Simulation summary

We ran the study of adsorption in BEEF-vdW (on RPBE's structures) on the (10-11) surface of Ca2RhCu3 (space group R-3m) and found that its BEEF-vdW ensemble uncertainty in the H adsorption energy is 0.06 eV, its BEEF-vdW uncertainty in the adsorption energy of CO is 0.28 eV and its BEEF-vdW ensemble uncertainty in the adsorption energy difference between H and CO is 0.27 eV.